{"compound": "InSn₅", "space_group": "P-1, No. 2", "method": "DFT-r2SCAN", "mean Bader basin volume (In) [Å³]": 25.4, "mean Bader basin volume (Sn) [Å³]": 27.7}
{"compound": "Ca3LaFe4O12", "space_group": "Pm", "method": "r2SCAN+U", "mean Bader basin volume (Ca) [Å³]": 11.4, "mean Bader basin volume (La) [Å³]": 16.6, "mean Bader basin volume (Fe) [Å³]": 6.8, "mean Bader basin volume (O) [Å³]": 12.0}
{"compound": "La₄Te₃S₄", "space_group": "C2/m, No. 12", "method": "r2SCAN+rVV10", "mean Bader basin volume (La) [Å³]": 22.1, "mean Bader basin volume (Te) [Å³]": 46.9, "mean Bader basin volume (S) [Å³]": 31.0}
{"compound": "Zr2RhB6", "space_group": "Pbam", "method": "DFT-r2SCAN", "mean Bader basin volume (Zr) [Å³]": 11.7, "mean Bader basin volume (Rh) [Å³]": 13.7, "mean Bader basin volume (B) [Å³]": 8.5}
{"compound": "CaY₄Au₅", "space_group": "P4/mmm, No. 123", "method": "DFT-r2SCAN", "mean Bader basin volume (Ca) [Å³]": 14.3, "mean Bader basin volume (Y) [Å³]": 15.5, "mean Bader basin volume (Au) [Å³]": 31.2}
{"compound": "Bi₂CoO₆", "space_group": "P4₂/mnm, No. 136", "method": "r2SCAN+U", "mean Bader basin volume (Bi) [Å³]": 13.0, "mean Bader basin volume (Co) [Å³]": 8.9, "mean Bader basin volume (O) [Å³]": 13.3}
{"compound": "Sr₂MnNpSe₅", "space_group": "Cmc2₁, No. 36", "method": "r2SCAN+rVV10", "mean Bader basin volume (Sr) [Å³]": 19.6, "mean Bader basin volume (Mn) [Å³]": 14.1, "mean Bader basin volume (Np) [Å³]": 20.3, "mean Bader basin volume (Se) [Å³]": 33.9}
{"compound": "LaGeSi", "space_group": "Imma, No. 74", "method": "DFT-r2SCAN", "mean Bader basin volume (La) [Å³]": 23.1, "mean Bader basin volume (Ge) [Å³]": 23.7, "mean Bader basin volume (Si) [Å³]": 21.9}
{"compound": "Ca₅Ni₂Sb", "space_group": "I4/mcm, No. 140", "method": "DFT-r2SCAN", "mean Bader basin volume (Ca) [Å³]": 17.0, "mean Bader basin volume (Ni) [Å³]": 36.8, "mean Bader basin volume (Sb) [Å³]": 57.8}
{"compound": "Ni₃RuSi₄", "space_group": "Pm, No. 6", "method": "DFT-r2SCAN", "mean Bader basin volume (Ni) [Å³]": 12.0, "mean Bader basin volume (Ru) [Å³]": 16.4, "mean Bader basin volume (Si) [Å³]": 11.5}
{"compound": "Ir₃Sn₄", "space_group": "R-3m, No. 166", "method": "DFT-r2SCAN", "mean Bader basin volume (Ir) [Å³]": 22.6, "mean Bader basin volume (Sn) [Å³]": 18.6}
{"compound": "BaNb₃O₇N", "space_group": "Cm, No. 8", "method": "DFT-r2SCAN", "mean Bader basin volume (Ba) [Å³]": 26.1, "mean Bader basin volume (Nb) [Å³]": 9.8, "mean Bader basin volume (O) [Å³]": 14.9, "mean Bader basin volume (N) [Å³]": 18.8}